| Crystal | Space group | Method | Result |
|---|---|---|---|
| Mg1 Pd5 Y2 Zn2 | P4/mbm | DFT (r2SCAN) | formation energy from the elements -0.72 eV/atom |
| As1 Cd1 H1 Rb2 | P21/m | r2SCAN+rVV10 shifted to the HSE06 gap | n(0) 2.37; ion-clamped dielectric constant 5.64; real refractive index (589 nm) 2.89; optical birefringence (λ → ∞) 0.460; birefringence Δn at 589 nm 0.949; direct optical absorption onset E_onset at 1 μm⁻¹ 2.25 eV |